{"compound": "TaCu3TeSe2S(010) surface", "space_group": "Cm, no. 8", "method": "HSE06, with the vacuum from r2SCAN+rVV10", "surface HSE06 ionisation potential (IP) [eV]": 4.96, "E_vac − E_CBM (HSE06, most stable face) [eV]": 2.81}
{"compound": "Li4B3N3Te2(0001) surface", "space_group": "P321, no. 150", "method": "HSE06, with the vacuum from r2SCAN+rVV10", "surface HSE06 ionisation potential (IP) [eV]": 4.34, "surface electron affinity (EA) from the HSE06 hybrid functional [eV]": 0.95}
{"compound": "TaAgLiNaS4(001) surface", "space_group": "I222, no. 23", "method": "HSE06, with the vacuum from r2SCAN+rVV10", "surface HSE06 ionisation potential (IP) [eV]": 6.82, "E_vac − E_CBM (HSE06, most stable face) [eV]": 4.12}
{"compound": "PbSiF8(100) surface", "space_group": "C2/m, no. 12", "method": "HSE06, with the vacuum from r2SCAN+rVV10", "surface HSE06 ionisation potential (IP) [eV]": 11.85, "E_vac − E_CBM (HSE06, most stable face) [eV]": 6.92}